DFT results

RuFe$_{3}$ZrSc (R3m) | PBEsol | total magnetic moment 4.70 μB/formula unit
MnHgTe$_{2}$ (P$\bar{4}$m2) | WC (remark: not the ground state) | magnetic moment 4.96 μB/formula unit
ZrSc$_{2}$N (P6$_{3}$/mmc) | r2SCAN | total magnetic moment per formula unit 0.00 μB
Al$_{7}$Ga$_{8}$ZnPbAg$_{15}$Se$_{32}$ (P$\bar{4}$) | HSEsol | magnetic moment per formula unit 0.00 μB
MgCs$_{4}$Cl$_{6}$ (R$\bar{3}$c) | r2SCAN+rVV10 | net magnetisation 0.00 μB per formula unit
La$_{2}$CuO$_{6}$ (P$\bar{1}$) | r2SCAN+U+rVV10 | net moment per formula unit 0.00 μB
BeCdS$_{2}$ (Pna2$_{1}$) | r2SCAN+rVV10 | net moment 0.00 μB/formula unit
alpha-sodium iridate | PBE+D3 | magnetic moment per formula unit 1.00 μB
FeO$_{2}$F$_{6}$ (P$\bar{1}$) | r2SCAN+rVV10 | magnetic moment per formula unit 1.00 μB
Y$_{3}$O$_{3}$TeI (P4/nmm) | r2SCAN | total magnetic moment 0.00 μB per formula unit
GaIrSr$_{2}$ (Amm2) | r2SCAN | magnetic moment 0.00 μB/formula unit
Nb$_{3}$TeI$_{7}$ (R3m) | r2SCAN+rVV10 | net magnetic moment 0.00 μB/formula unit
Ti$_{3}$Zr (Pmmn) | r2SCAN | net moment 0.00 μB/formula unit
AlFe$_{4}$W (F$\bar{4}$3m) | r2SCAN | net moment 8.43 μB/formula unit
CrMoSb$_{4}$ (Cm) | PBEsol | total magnetic moment 0.00 μB per formula unit
Cu$_{3}$BaTe$_{3}$ (P4/nmm) | r2SCAN | magnetic moment 0.00 μB/formula unit
VBO$_{4}$ (I$\bar{4}$) | r2SCAN+rVV10 | magnetic moment per formula unit 0.00 μB
AlTaGe (P3$_{2}$12) | r2SCAN | net magnetic moment per f.u. 0.00 Bohr magnetons
Pb2TiTaO6 (P4/mmm) | TPSS (remark: another spin order may be lower) | total spin moment 0.75 μB per formula unit
Tm$_{2}$BaO$_{4}$ (Pnma) | r2SCAN (remark: 4f moments left out) | magnetic moment 0.00 μB/formula unit
InPd$_{6}$Nb (P4/mmm) | r2SCAN | magnetic moment 0.00 μB per formula unit
AlSrC$_{2}$ (R$\bar{3}$m) | r2SCAN | total magnetic moment per formula unit 0.00 μB
GaNiSi$_{2}$O$_{6}$ (R3) | r2SCAN+rVV10 (remark: another spin order may be lower) | net moment per formula unit 1.08 μB
Al$_{4}$Mg$_{19}$Ba$_{6}$ (F$\bar{4}$3m) | r2SCAN | net moment 0.00 μB/formula unit